Calculated properties

| Crystal | Space group | Method | Remark | Enthalpy of formation [eV/atom] | experiment |
|---|---|---|---|---|---|
| MgPb$_3$S$_4$ | C2/m | HSE06 hybrid DFT | - | -0.76 | - |
| Ba3Sr3PuO8 | R-3m | r2SCAN meta-GGA | - | -2.99 | - |
| Rb$_3$TlF$_6$ | I4/mmm | r2SCAN meta-GGA | - | -2.55 | - |
| Mg$_2$ZrO$_3$ | I$\bar{4}$m2 | r2SCAN meta-GGA | - | -2.89 | - |
| ScCl$_3$ | R$\bar{3}$ | LAK | - | -2.52 | formation enthalpy -925.1 kJ/mol (298 K) |
| Ti4NbCo | P4/mmm | r2SCAN meta-GGA | - | -0.07 | - |
| ordered PbZn$_2$S$_{0.5}$Se$_{2.5}$ | P3m1 | PET-OMat-S (machine-learned potential) | - | -0.57 | - |
| Co$_3$Sn$_2$S$_2$ | R$\bar{3}$m | optB88-vdW | - | -0.38 | - |
| Pd$_2$NiF$_8$ | C2/m | DFT (PBEsol) | not the ground state | -1.32 | - |
| AgLiAl2Se4 | I-4 | MACE-MPA-0 (machine-learned potential) | - | -0.86 | - |
| Mn$_4$PtNi | Cmmm | DFT-LDA | doubtful: it includes the strain energy of another functional's geometry | 0.02 | - |
| YNiZn2 | Cmcm | r2SCAN meta-GGA | - | -0.39 | - |